Computed values

Task: estimate the PET-OMat-S (machine-learned potential) result for ScTaTiFe3 [I4/mmm, #139].
Answer: unit-cell volume (Z = 4) 337.6 Å³

Q: What does PBE give for HfTiGe2Si2 [F222, #22]?
A: The unit-cell volume (24 atoms) is 389.1 Å³.

Q: What does SevenNet-l3i5 (machine-learned potential) give for SrCaTi2O6 [Fm-3m, #225]?
A: The unit-cell volume is 480.3 Å³ and the number of atoms in the cell is 40.

Task: estimate the SevenNet-l3i5 (machine-learned potential) result for Ba2TiVO6 [P4/mmm].
Answer: unit-cell volume 129.8 Å³ and number of atoms in the cell 10

Q: What does r²SCAN+rVV10 give for CsHf20HTe8 [Pmm2, #25]?
A: The unit-cell volume is 827.1 Å³ and the number of atoms in the cell is 30.

Q: What does PET-OMAD-S (machine-learned potential) give for Sn2CGe [P-4m2, #115]?
A: The unit-cell volume is 86.51 Å³ and the number of atoms in the cell is 4.

Q: What does PBE+D3(BJ) give for AlGa3Se4 [P3m1, #156]?
A: The unit-cell volume is 198.2 Å³ and the number of formula units Z is 1.

Task: estimate the r²SCAN result for Ag2BeSiSe4 [I-4, #82].
Answer: unit-cell volume (16 atoms) 357.4 Å³